Simulation summary

When NaSbH2Cl8 in C2/m is calculated with r²SCAN+rVV10, the distance to the next valence band is 0.04 eV.